At the r2SCAN level, hexagonal SrIr3Al2 intermetallic (#191) shows an E_f of -0.71 eV/atom.
According to r2SCAN, tetragonal sodium vanadium nitride NaVN2 (#122) has an E_f of -0.90 eV/atom.
According to HSE06, tetragonal platinum tin antimonide Pt5SnSb (#123) (remark: doubtful: it includes the strain energy of another functional's geometry) has an E_f of -0.50 eV/atom.
At the r2SCAN level, NaLi2ZnF6 (C2/c) shows an E_f of -2.62 eV/atom.